First-principles data

| Crystal | Symmetry | Theory | Refractive index n for 589 nm light polarised normal to (001) | RI at 589 nm (along b) | Refractive index along the a axis at 589 nm |
|---|---|---|---|---|---|
| Rb3Sr2US6 | C2/m | r2SCAN+rVV10 shifted to the HSE06 gap | 2.07 | 2.13 | 2.13 |